* MgPb2SnSe4 in C2/m: HSE06 mean distance from Se to its 6 nearest neighbours 2.991 Å